## TiGeO4 (P2/c)
HSE06 results
calculated band gap: 4.2 eV

## BaSnSi3O9 (P-6c2), K on Ba's site
DD-RSH-CAM results
remark: further charges may be stable
transition level above valence band (0/-1): 2.42 eV
transition level below conduction band (0/-1): 5.90 eV

## WC-type zirconium monosulfide
r2SCAN results
formation energy: -1.9 eV/atom

## Sr₃Bi₂ (tristrontium dibismuthide) (I4̄2d, no. 122)
r2SCAN+rVV10 results
mean Bader charge (Sr): 1.35 e
mean Bader charge (Bi): -2.03 e

## CrGa₁₆Sr₇Te₁₆Se₁₆ (P2, no. 3)
r2SCAN results
bulk modulus: 28 GPa

## WO₅P (C2/c, no. 15)
r2SCAN+U results
Neel temperature: 36 K
mean field temperature: 51 K
Curie Weiss temperature: -9.8 K
magnon bandwidth: 37 meV
fastest magnon speed: 9.4 km/s
slowest magnon speed: 6.6 km/s

## Ga₃Ru₄Ta (I4/mmm, no. 139)
r2SCAN results
unscreened plasma energy of free electrons: 4.77 eV
least unscreened plasma energy over polarisations: 4.33 eV
lowest plasmon: 21.98 eV
sunlight absorbed by an opaque piece: 51 %
daylight through a 10 nm film: 27 %
width of hyperbolic range: 0.00 eV

## Ba3In2As4 (C2/c)
r2SCAN+rVV10 results
elastic constant (C46): -2.2 GPa

## wurtzite lithium bromide
r2SCAN results
bulk over shear modulus: 2.90
longitudinal sound speed: 3.26 km/s
transverse sound speed: 1.59 km/s
mean sound speed: 1.78 km/s
Debye temperature: 181 K
minimum lattice thermal conductivity: 0.42 W/(m K)
experimental value: LiBr (Fm-3m): Debye temperature 340 K; LiBr (NaCl structure, Fm-3m): longitudinal speed of sound 3.622 km/s (polycrystal, derived from elastic constants and density, VRH average); LiBr (rock salt, Fm-3m): transverse speed of sound 2.059 km/s (300 K, Hill average of single-crystal elastic constants, ultrasonic pulse)

## MoWO₆, 2D sheet, both in-plane lattice constants changed by +2%
PBEsol results
remark: doubtful: the cell isn't fully relaxed
energy relative to the unstrained cell: 8.617 meV/atom
mean in-plane stress, positive in tension: 4.048 N/m

## Sr2MnTiO6 (Fm-3m)
r2SCAN+U shifted to the HSE06 gap results
direct absorption at 589 nm: 0.00 per μm
efficiency of an ideal solar cell 0.5 μm thick by direct absorption: 2.5 %

## Y5Rh3 (P-1)
r2SCAN results
resistivity times mean free path along worst axis: 35.6 ×10⁻¹⁶ Ω m²